HfSnS$_{3}$ (Pnma), (001) surface by r²SCAN+rVV10 → E$_{surf}$ 0.23 J/m^2
IrSiTe (P2$_{1}$/c), (100) surface, Te termination above Ir by r²SCAN → E$_{surf}$ 0.80 J/m^2
Mg3ZnSe4 (P-43m), (210) surface by r²SCAN → E$_{surf}$ 0.75 J/m^2
behoite (Be(OH)$_{2}$), (101) surface by r²SCAN+rVV10 → E$_{surf}$ 0.74 J/m^2
Ti$_{8}$C$_{2}$N$_{3}$ (R$\bar{3}$m), (01$\bar{1}$2) surface by r²SCAN → E$_{surf}$ 1.95 J/m^2
Ag$_{2}$InBSe$_{4}$ (I$\bar{4}$), (100) surface by r²SCAN+rVV10 → E$_{surf}$ 0.68 J/m^2
Sr$_{2}$Y$_{3}$Te$_{6}$ (C2/m), (10$\bar{1}$) surface by r²SCAN+rVV10 → E$_{surf}$ 0.49 J/m^2
MoMnFe (P4$_{1}$22), (210) surface by r²SCAN → E$_{surf}$ 2.50 J/m^2
Y$_{8}$C$_{3}$O$_{2}$ (C2/m), (221) surface by r²SCAN+rVV10 → E$_{surf}$ 1.14 J/m^2
ordered Hf$_{0.25}$Ti$_{0.75}$O$_{2}$ (P2/c), (011) surface by r²SCAN+U → E$_{surf}$ 1.08 J/m^2
SrMg$_{2}$Au (Cmcm), (010) surface by r²SCAN → E$_{surf}$ 0.61 J/m^2
MnFe$_{2}$B$_{4}$ (Immm), (114) surface by GGA-PBEsol → E$_{surf}$ 2.64 J/m^2
Cd3SeTe2 (Cc), (010) surface, 6.7 Å film by GGA-PBEsol → E$_{surf}$ 0.32 J/m^2
K$_{2}$CdSnS$_{4}$ (I$\bar{4}$2m), (001) surface, 13.4 Å film by GGA-PBEsol → E$_{surf}$ 0.79 J/m^2
CaPdIn$_{2}$ (Cmcm), (001) surface, In termination above CaPd by r²SCAN → E$_{surf}$ 1.13 J/m^2
Y$_{3}$PtAu$_{2}$In$_{3}$ (P$\bar{6}$2m), (10$\bar{1}$0) surface, 19.9 Å film by LDA (remark: doubtful: it includes the strain energy of another functional's geometry) → E$_{surf}$ 1.61 J/m^2
Hf$_{2}$ZrN$_{4}$ (Cmcm), (001) surface by r²SCAN (remark: may be polar) → E$_{surf}$ 1.89 J/m^2
AgF$_{3}$ (Pnma), (100) surface, 8.6 Å film by GGA-PBEsol → E$_{surf}$ 0.37 J/m^2
SrRu$_{2}$P$_{2}$ (I4/mmm), (103) surface, Ru termination above P by r²SCAN → E$_{surf}$ 1.32 J/m^2
ZrGa2Al (P-3m1), (10-11) surface by r²SCAN → E$_{surf}$ 1.02 J/m^2
Ba$_{2}$Pt$_{3}$Ge$_{5}$ (Ibam), (130) surface by r²SCAN → E$_{surf}$ 0.79 J/m^2
RaO (P6$_{3}$/mmc), (11$\bar{2}$0) surface, 11.6 Å film by r²SCAN+SOC (remark: doubtful: it includes the strain energy of another functional's geometry) → E$_{surf}$ 0.54 J/m^2
Ti$_{6}$Be$_{2}$BC$_{6}$ (R$\bar{3}$m), (0001) surface by GGA-PBEsol → E$_{surf}$ 1.99 J/m^2
VCo$_{3}$ (R$\bar{3}$m), (0001) surface, 19.9 Å film by GGA-PBEsol (remark: doubtful) → E$_{surf}$ 2.99 J/m^2